compound, space group, case, functional, remark, result
IrF3, R-3c, electrons, HSE06+SOC, -, maximum PF/τ at 300 K 35 ×10¹⁰ W/(m K² s); maximum PF/τ at 600 K 59 ×10¹⁰ W/(m K² s); maximum PF/τ at 900 K 70 ×10¹⁰ W/(m K² s)
Sc₂GaF₉, P-3m1, electrons, HSE06+SOC, "The electrons are so heavy that they may hop rather than move in bands, which the calculation assumes", maximum PF/τ at 300 K 28 ×10¹⁰ W/(m K² s); maximum PF/τ at 600 K 36 ×10¹⁰ W/(m K² s); maximum PF/τ at 900 K 38 ×10¹⁰ W/(m K² s)
C7H5NO5Sr, P-1, electrons, HSE06+SOC, "The electrons are so heavy that they may hop rather than move in bands, which the calculation assumes", maximum PF/τ at 300 K 4.7 ×10¹⁰ W/(m K² s); maximum PF/τ at 600 K 5.0 ×10¹⁰ W/(m K² s); maximum PF/τ at 900 K 5.3 ×10¹⁰ W/(m K² s)
Cu₂ZrTeSe₂, C2/m, electrons, r2SCAN+SOC, "The undoped crystal's own electrons and holes change the coefficient by 10 μV/K or more up to 10¹⁸ per cm³ at 300 K, up to 10¹⁹ at 600 K and up to 10²⁰ at 900 K, and the second set's often at heavier doping and lower temperature too. Those values, of which some even have their sign reversed, hang on the gap, and on giving electrons and holes the same relaxation time. r2SCAN usually makes a gap too narrow. HSE06 gives these bands a gap of 0.57 eV", (S²σ/τ)_max at T = 300 K subject to abs(S) ≥ 100 μV/K 5.9 ×10¹⁰ W/(m K² s)
Ca₃SiO, Imma, electrons, r2SCAN+SOC, "The undoped crystal's own electrons and holes change the coefficient by 10 μV/K or more up to 10¹⁸ per cm³ at 600 K and up to 10¹⁹ at 900 K, and the second set's often at heavier doping and lower temperature too. Those values, of which some even have their sign reversed, hang on the gap, and on giving electrons and holes the same relaxation time. r2SCAN usually makes a gap too narrow. HSE06 gives these bands a gap of 0.58 eV", maximum PF/τ at 300 K 4.7 ×10¹⁰ W/(m K² s); maximum PF/τ at 600 K 12 ×10¹⁰ W/(m K² s); maximum PF/τ at 900 K 21 ×10¹⁰ W/(m K² s)
Ba₂Ca(PO₄)₂, C2/m, holes, r2SCAN+SOC, "The holes are so heavy that they may hop rather than move in bands, which the calculation assumes", maximum PF/τ at 300 K 10 ×10¹⁰ W/(m K² s); maximum PF/τ at 600 K 13 ×10¹⁰ W/(m K² s); maximum PF/τ at 900 K 14 ×10¹⁰ W/(m K² s)
red lead, Pbam, holes, HSE06+SOC, -, maximum PF/τ at 300 K 3.0 ×10¹⁰ W/(m K² s); maximum PF/τ at 600 K 9.7 ×10¹⁰ W/(m K² s); maximum PF/τ at 900 K 19 ×10¹⁰ W/(m K² s)
BaAg₂GeSeS₃, Cm, electrons, r2SCAN+SOC, "The undoped crystal's own electrons and holes change the coefficient by 10 μV/K or more up to 10¹⁸ per cm³ at 900 K, and the second set's often at heavier doping and lower temperature too. Those values hang on the gap, and on giving electrons and holes the same relaxation time. r2SCAN usually makes a gap too narrow. HSE06 gives these bands a gap of 1.44 eV", maximum PF/τ at 300 K 2.0 ×10¹⁰ W/(m K² s); maximum PF/τ at 600 K 6.9 ×10¹⁰ W/(m K² s); maximum PF/τ at 900 K 14 ×10¹⁰ W/(m K² s)